Calculated properties

| formula | symmetry | method | result |
|---|---|---|---|
| CuZn(SO4)2 | P21/c | r²SCAN shifted to the HSE06 gap | static refractive index n(0) 1.71; optical permittivity ε_opt 2.92; refractive index at 589 nm 1.73; optical anisotropy Δn in the long-wavelength limit 0.083; optical birefringence at 589 nm 0.103; Abbe number Vd 33 |
| Ca3SbP | R3c | r²SCAN+rVV10 shifted to the HSE06 gap | static refractive index n(0) 2.78; optical permittivity ε_opt 7.74; refractive index at 589 nm 3.47; optical anisotropy Δn in the long-wavelength limit 0.011; optical birefringence at 589 nm 0.051; direct absorption edge (α = 1 μm⁻¹) 2.08 eV |